{"compound": "Pd2MgSi", "space_group": "Pnma", "method": "r2SCAN", "unscreened Drude plasma frequency ħω_p [eV]": 4.22, "smallest eigenvalue of the unscreened plasma frequency tensor [eV]": 4.13, "lowest plasmon energy ħω_pl [eV]": 16.92, "plasmonic FOM (−Re ε/Im ε) at 633 nm": 0.26, "fraction of incident sunlight absorbed by an opaque specimen [%]": 41, "luminous transmittance T_lum for a 10 nm thin film [%]": 30}
{"compound": "GaZn4Cu7", "space_group": "P-1", "method": "r2SCAN", "worst-axis ρ0λ [×10⁻¹⁶ Ω m²]": 10.6}
{"compound": "C16H19NO2S", "space_group": "P-1", "method": "r²SCAN+rVV10", "electron mass 18° off the a-axis [mₑ]": 11, "electron effective mass at 17° from [011] [mₑ]": 16, "effective mass of electrons (24° from the normal to the a–c plane) [mₑ]": 30}
{"compound": "Nb5SeS4", "space_group": "P-6m2", "method": "PBEsol", "compression modulus [GPa]": 192}
{"compound": "CsCl-type IrSc", "method": "r2SCAN", "total e–ph coupling constant": 0.04, "percentage of the electron-phonon coupling constant λ from the three lowest branches [%]": 55, "superconducting critical temperature Tc [K]": 0.00, "anisotropic superconducting transition temperature [K]": 0.00, "renormalized Sommerfeld coefficient γ0(1 + λep) [mJ/(K² mol of formula units)]": 0.82, "DOS at EF summed over both spin channels [per eV per atom]": 0.17}
{"compound": "AgTlCs2Br4", "space_group": "Cmcm", "method": "r²SCAN+rVV10", "cell volume per atom [Å³/atom]": 36.9}
{"compound": "Cs2Pd2ThTe4", "space_group": "C2/m", "method": "r²SCAN+rVV10", "5p orbital population per Cs atom (occupied states)": 6.0, "centroid of the occupied Cs 5p PDOS (EF = 0) [eV]": -9.20, "4d orbital population per Pd atom (occupied states)": 9.4, "centroid of the occupied Pd 4d PDOS (EF = 0) [eV]": -2.49, "6d orbital population per Th atom (occupied states)": 2.5, "5f orbital population per Th atom (occupied states)": 0.6}
{"compound": "NbCuO3", "space_group": "C2/m", "system": "biaxially strained by +2% in the (001) plane, cell otherwise fixed", "method": "GW (G₀W₀@r²SCAN)", "theoretical bandgap [eV]": 2.28, "measured": "unstrained NbCuO3 (C2/m): band gap 2.0 eV (approximate value)"}
{"compound": "Au3Rh3Sc2", "space_group": "Pmmm", "method": "Eliashberg theory (on r²SCAN's linear response, with PBEsol's spin-orbit correction)", "linear specific heat coefficient γel (r2SCAN, incl. any SOC correction) [mJ/(mol K²)]": 21.15, "anisotropic Eliashberg Tc with the r2SCAN functional (incl. SOC correction, if any) [K]": 0.0, "EPC constant λ (r2SCAN, SOC-corrected where applicable)": 0.33, "superconducting critical temperature Tc (isotropic Migdal–Eliashberg, r2SCAN, with any spin–orbit coupling correction) [K]": 0.0, "electron–phonon coupling constant times mean square phonon energy [meV²]": 89.8, "logarithmic moment ω_log of the Eliashberg spectral function at the r2SCAN level, after any spin-orbit correction [meV]": 14.5}
{"compound": "Cu2Al2Se3S", "space_group": "C2", "method": "r²SCANh", "E_f [eV atom⁻¹]": -0.86}
{"compound": "In2Na2As3", "space_group": "C2/m", "method": "r²SCAN+rVV10", "shortest As–As distance [Å]": 2.48, "minimum In–As interatomic distance [Å]": 2.63, "minimum Na–As interatomic distance [Å]": 2.94}
{"compound": "InAl2N3", "space_group": "Cmc21", "method": "r2SCAN", "dimensionless Fröhlich coupling strength for electrons": 0.630, "e⁻ polaron binding energy [meV]": 56, "polaron effective mass m*p (electron) [mₑ]": 0.31, "Fröhlich α (holes)": 1.63, "hole polaron stabilization energy [meV]": 148, "effective mass of the hole polaron [mₑ]": 2.5}